First-principles data

vdW-DF-cx gives trigonal Hf<sub>3</sub>Se<sub>5</sub> (P31m) (remark: the magnetic order is undecided) a magnetic moment per formula unit of 1.06 μB.
DFT (r2SCAN) predicts that YPtAlO5 (Pbam) has a net moment per formula unit of 0.00 μB.
DFT (PBE) gives orthorhombic TaNiGe (Pnma) a magnetic moment of 0.00 μB/formula unit.
MS0 predicts that rhombohedral NdTlSe<sub>2</sub> (R-3m) (remark: not the ground state; doubtful: the cell isn't fully relaxed) has a net magnetic moment per formula unit of 3.0 μB.
DFT (r2SCAN) gives GaPaMoO6 (P42nm) a net moment of 0.00 μB/formula unit.
DFT (r2SCAN) predicts that orthorhombic SrBe<sub>4</sub>O<sub>5</sub> (Cmm2) has a total spin moment of 0.00 μB per formula unit.
DFT (r2SCAN) gives monoclinic Na<sub>4</sub>Mg<sub>3</sub>CdH<sub>12</sub> (P2<sub>1</sub>/c) a magnetic moment of 0.00 μB/formula unit.
DFT (r2SCAN) gives tetragonal CaO<sub>2</sub> (I4/mmm) a net magnetic moment per formula unit of 0.00 μB.